First-principles data

monoclinic CoPd (space group C2/m) | PBE | unit cell volume (Z = 4): 106.7 Å³
tetragonal Sr5CaMg (space group P4/mmm) | r2SCAN | unit cell volume: 358.3 Å³ | number of formula units Z: 1
orthorhombic ZrAu2 (space group Cmmm) | PBEsol | unit cell volume (6 atoms): 108.1 Å³
trigonal AuCuBr6 (space group P3) | r2SCAN | unit cell volume: 646.9 Å³ | number of atoms in the cell: 24
tetragonal Cs2GeCl3Br (space group I4mm) | r²SCAN+D3(BJ) | unit cell volume (14 atoms): 483.0 Å³
tetragonal Sc4FeCo3 (space group P4/mmm) | rMS-RPBEl | unit cell volume: 123.9 Å³ | number of formula units Z: 1 | volume per atom: 15.49 Å³
LaBiMn2O6 (space group R3) | PBE0 | unit cell volume (hexagonal axes): 363.9 Å³ | number of atoms in the cell: 30
In2SSe2 (space group Cm) | r²SCAN-L | unit cell volume (10 atoms): 288.1 Å³
tetragonal SiGa (space group I-4m2) | PBE | unit cell volume: 68.89 Å³ | number of formula units Z: 2
TiTaC (space group P3m1) | WC | unit cell volume: 39.63 Å³ | number of atoms in the cell: 3
rhombohedral lanthanum scandate (space group R-3) | HSE06 | unit cell volume (hexagonal axes): 429.4 Å³ | number of formula units Z: 6 | volume per atom: 14.31 Å³
trigonal Ca2H2(CN2) (space group P-3m1) | r²SCAN+rVV10 | unit cell volume: 96.39 Å³ | number of atoms in the cell: 7
orthorhombic TiF2Br2 (space group Cmmm) | CHGNet 0.3.0+D3(BJ) (machine-learned potential) | unit cell volume: 251.0 Å³ | number of formula units Z: 2 | volume per atom: 25.10 Å³
tetragonal La3S4 (space group I4/mmm) | r2SCAN | unit cell volume: 401.7 Å³ | number of atoms in the cell: 14
orthorhombic MgInAlS4 (space group Imma) | r²SCAN+rVV10 | unit cell volume: 573.2 Å³ | number of formula units Z: 4 | volume per atom: 20.47 Å³
cubic SiGe3C4 (space group P-43m) | PET-OMAD-S (machine-learned potential) | unit cell volume: 91.85 Å³ | number of formula units Z: 1